Computed values

| Formula | Symmetry | Method | Result |
|---|---|---|---|
| Sc3InN4 | No. 139 | PET-OMat-S+D3(BJ) (machine-learned potential) | volume of the unit cell 185.7 Å³; number of formula units Z 2 |
| ordered ZnS0.5Se0.5 | No. 156 | DFT-LDA | conventional cell volume (4 atoms) 80.33 Å³; volume per atom 20.08 Å³ |
| Co2GeSi | No. 4 | SevenNet-l3i5 (machine-learned potential) | volume of the unit cell 93.48 Å³; number of formula units Z 2 |
| Ti4C5 | No. 87 | r²SCAN | unit cell volume 202.0 Å³; number of formula units Z 2; volume per atom 11.22 Å³ |
| AlGe3N5 | No. 33 | r²SCAN | volume of the conventional unit cell (Z = 4) 437.8 Å³; volume per atom 12.16 Å³ |
| Ca5V5O14 | No. 1 | PBE+U | cell volume 309.6 Å³; number of atoms in the cell 24; volume per atom 12.90 Å³ |
| NiZnTe | P4/nmm | HISS | conventional cell volume (6 atoms) 102.6 Å³; volume per atom 17.10 Å³ |
| Na4WSe4S | P-1 | r²SCAN | unit cell volume 574.6 Å³; number of atoms in the cell 20 |
| ScAlCO | No. 186 | r²SCAN | volume of the unit cell (8 atoms) 92.80 Å³ |
| Co3Au2AgPb2 | Amm2 | GGA-PBEsol | unit cell volume (16 atoms) 282.0 Å³; volume per atom 17.62 Å³ |
| Rh2PdZn3 | No. 123 | GGA-PBEsol | cell volume V 79.79 Å³; number of formula units Z 1; volume per atom 13.30 Å³ |
| Mg5Ni | No. 123 | PET-OMat-S (machine-learned potential) | unit cell volume (Z = 1) 117.5 Å³ |
| Sc3In3SnSe8 | R-3m | r²SCAN | unit cell volume (hexagonal axes, 45 atoms) 1217 Å³ |
| ZnLu2O4 | No. 139 | GGA-PBEsol | conventional cell volume 166.1 Å³; number of formula units Z 2 |
| Ir4Ni2Pd3 | Immm | PET-OMat-S (machine-learned potential) | unit cell volume (Z = 2) 251.8 Å³ |
| OsS2 | No. 58 | GGA-PBEsol | unit cell volume (6 atoms) 91.77 Å³; volume per atom 15.29 Å³ |
| zinc-blende HgSe | F-43m | r²SCAN | volume of the unit cell 236.4 Å³; number of formula units Z 4 |
| LiAgF6 | Fm-3m | GGA-PBE | volume of the conventional unit cell (Z = 4) 505.9 Å³ |
| NbSi | No. 225 | r²SCAN | conventional cell volume 135.7 Å³; number of formula units Z 4 |
| BaOsGa3 | Pm-3m | r²SCAN | volume of the unit cell (Z = 1) 114.0 Å³; volume per atom 22.80 Å³ |
| AuAsF6 | R-3m | r²SCAN | unit cell volume (hexagonal axes, Z = 3) 311.0 Å³ |
| ZrCu2Ga | No. 225 | DFT-LDA | cell volume V 225.4 Å³; number of atoms in the cell 16 |
| HoFe2Al2Ge | No. 191 | GGA-PBE | unit cell volume 284.0 Å³; number of atoms in the cell 18; volume per atom 15.78 Å³ |
| tetragonal double perovskite Sr2CdWO6 | I4/m | HSE | conventional cell volume 272.4 Å³; number of formula units Z 2 |
| Y2C electride | No. 166 | PET-OMAD-S (machine-learned potential) | volume of the conventional unit cell (hexagonal axes, 9 atoms) 200.2 Å³ |
| CaS | No. 160 | MS1 | unit cell volume (hexagonal axes) 287.3 Å³; number of formula units Z 6 |
| KLi2PS4 | No. 121 | SevenNet-0 (machine-learned potential) | unit-cell volume 353.1 Å³; number of atoms in the cell 16; volume per atom 22.07 Å³ |
| monoclinic Ba2BiSbO6 | - | BLYP+D3 | unit cell volume 339.6 Å³; number of formula units Z 2 |
| InAlNSb | No. 156 | MACE-MPA-0 (machine-learned potential) | volume of the unit cell 89.02 Å³; number of atoms in the cell 4 |
| Sr2Rh | No. 225 | N12 | cell volume 385.8 Å³; number of atoms in the cell 12 |
| IrRh2Zn | No. 139 | r²SCAN | unit cell volume 109.6 Å³; number of formula units Z 2 |
| CuMg4As3 | No. 187 | MACE-MPA-0 (machine-learned potential) | volume of the unit cell (Z = 1) 173.0 Å³ |